Computed values

| crystal | space group | theory | result |
|---|---|---|---|
| Cs₃Ag₂PdCl₉ | P3̄m1 | r²SCAN+rVV10 | density of states at the Fermi level 0.18 per eV per atom |
| CaPd₂Ga₃ | P6/mmm | DFT (r2SCAN) | reflectance trough wavelength 460 nm; reflectance R(λ_dip) 39 % |
| Ni₂₀Zn₃B₆ | Fm3̄m | DFT (r2SCAN) | interband imaginary permittivity ε″ at 3 eV 12; interband imaginary permittivity ε″ at 5 eV 6.7 |
| LaIrP | I4₁md | DFT-PBEsol | D(E) averaged from about 0.2 eV below to about 0.2 eV above E_F 0.610 states/eV per atom; isotropically averaged Drude plasma energy 3.097 eV; ħω_p,ab 3.221 eV; ħω_p,c 2.831 eV; bulk resistivity × MFP, directional mean 19.39 10⁻¹⁶ Ω m²; in-plane ρ_0 × λ (⊥ c) 17.87 10⁻¹⁶ Ω m² |